Simulation summary

Task: estimate the DFT (r2SCAN) result for TlCuHfSe3 [Cmcm, No. 63].
Answer: incompressibility 42 GPa

Q: What does DFT (r2SCAN) give for AgCrZrS4 [Imma, No. 74]?
A: The incompressibility is 79 GPa.

Q: What does DFT (r2SCAN) give for zinc-blende SnSi?
A: The incompressibility is 64 GPa.

Q: What does r2SCAN+U give for SrCr2F6 [C2/m, No. 12]?
A: The incompressibility is 55 GPa.